crystal, symmetry, system, functional, result
VPd₉Sn₂, P4/mmm, -, r2SCAN, stiffness coefficient c11 238 GPa; stiffness coefficient c12 138 GPa; stiffness coefficient c13 138 GPa; stiffness coefficient c33 237 GPa; stiffness coefficient c44 80.7 GPa; stiffness coefficient c66 82.5 GPa
Bi₂O₂Se, I4/mmm, +1% equibiaxial strain in (100), HISS, computed E_g 1.41 eV
VMnRh₂, P4/mmm, -, r2SCAN, electric field gradient (EFG) V_zz at vanadium nuclei 2.11 ×10²¹ V/m²; V-site field-gradient asymmetry parameter 0.00; magnitude of the V quadrupole coupling constant 2.65 MHz; V NQR frequency ν_NQR (highest line) 0.567 MHz; electric field gradient (EFG) V_zz at manganese nuclei -0.21 ×10²¹ V/m²; Mn-site field-gradient asymmetry parameter 0.00
ordered Ga₀.₅Al₀.₅Se₀.₅S₀.₅, P3m1, -, r²SCAN+rVV10, stiffness coefficient c11 111 GPa; stiffness coefficient c12 30.0 GPa; stiffness coefficient c13 11.1 GPa; stiffness coefficient c33 30.4 GPa; stiffness coefficient c44 8.4 GPa; stiffness coefficient c14 4.9 GPa
Zr₂ON₂, I4/mmm, at T = 300 K, r2SCAN, κ_L along a 27 W/(m K); lattice thermal conductivity along [010] 27 W/(m K); κ_L along c 15 W/(m K)
HfRuGa, P-62m, -, r2SCAN, plasma frequency 2.31 eV; r.m.s. Fermi speed 3.49 ×10⁵ m/s; λ × ρ_0 36.1 ×10⁻¹⁶ Ω m²; smallest intraband plasma frequency 1.60 eV; ħω_p (max) 3.29 eV; product of resistivity and electron mean free path along the most favourable axis 22.4 ×10⁻¹⁶ Ω m²
Hf₂NbRh₆Zn₃, Immm, "uniaxial strain ∥ [010]: -2.25%, transverse dimensions constant", LDA, computed E_g 0.00 eV
Fe₃Rh₄In, P4/mmm, -, r2SCAN, product of resistivity and electron mean free path along the least favourable axis 16.4 ×10⁻¹⁶ Ω m²; current spin polarisation P 73 %